C13H12ClNO (space group No. 2) / r²SCAN+rVV10 / N quadrupolar coupling constant C_Q (absolute value) 4.16 MHz / highest N NQR frequency 3.42 MHz / chlorine electric field gradient (V_zz) 34.7 ×10²¹ V/m² / EFG asymmetry parameter η at the Cl site 0.08 / Cl quadrupolar coupling constant C_Q (absolute value) 68.5 MHz / highest Cl NQR frequency 34.3 MHz
Rh5Ga2P (space group No. 55) / DFT-r2SCAN / color coordinate L* 80 / CIELAB red-green coordinate a* -2 / CIELAB b* (+ yellow, − blue) 3 / CIELAB chroma C* 3
HoPtAl (space group No. 62) / DFT-r2SCAN / resistivity temperature coefficient α at 300 K 0.36 % per K / resistivity ρ at T = 77 K 5.8 uOhm cm / electrical resistivity ρ at 300 K of a 8 nm wire oriented along the most favourable of the three axes 41 uOhm cm / 300 K current-weighted mean free path of conduction electrons 7.3 nm / Drude relaxation time at 300 K 12 fs / κ_el at 300 K from the Wiedemann–Franz relation 23 W/(m K)
MgAlIn2 (space group No. 119), +3% biaxial strain in the (001) plane / DFT-HSE06 / lowest Γ-point phonon frequency excluding acoustic modes (imaginary reported as negative) 82.79 cm^-1
Mg2GaTaN4 (space group No. 31), at 300 K / DFT-r2SCAN / 50% quantile of the κ_L-weighted phonon frequency distribution 69 cm^-1 / 90% quantile of the κ_L-weighted phonon frequency distribution 141 cm^-1
Sn2Ge5C (space group No. 35), +1.6% biaxial strain in the (100) plane, other dimensions held / DFT-PBEsol / density of states within about 0.2 eV of the Fermi energy 0.182 states/eV per atom / E_strained − E_unstrained 5.706 meV/atom / mean biaxial stress (tension positive) 2.380 GPa
In2HfS3 (space group No. 11) / HSE06 with spin–orbit coupling / intrinsic thermopower along the third most conductive direction at 300 K -169 μV K⁻¹ / intrinsic thermopower along the third most conductive direction at 600 K -120 μV K⁻¹ / intrinsic thermopower along the third most conductive direction at 900 K -114 μV K⁻¹
Hf6FeZn5 (space group No. 71) / DFT-r2SCAN / iron site moment 1.77 Bohr magnetons
Zr3NiIrCuAl3 (space group No. 174) / DFT-r2SCAN / cell volume per atom 17 Å3/atom
Zn7S3TeSe3 (space group No. 8) / Stillinger-Weber (force field) / cell volume per atom 22 Å3/atom
RbAgMoCl6 (space group No. 149) / r²SCAN+U+rVV10 / Cl quadrupolar coupling constant C_Q (absolute value) 21.6 MHz / highest Cl NQR frequency 11.5 MHz
ordered Ga0.25Al0.75As (space group No. 215), interstitial arsenic / r²SCAN with HSE06 band edges (remark: further charges may be stable) / 300 K emission peak width (FWHM) for capture of a VBM hole by the -1 charge state 0.24 eV